With r²SCAN, we obtain for iron monoboride (I4_1/amd) a plasma frequency ω_p of 4.38 eV, a root-mean-square Fermi velocity of 3.82 ×10⁵ m/s, a product of resistivity and mean free path of 10.5 ×10⁻¹⁶ Ω m², a min. plasma freq. of 3.14 eV, an ω_p,max of 4.88 eV and an electrical resistivity times electron mean free path (ρ·λ) for transport along the best axis of 8.68 ×10⁻¹⁶ Ω m².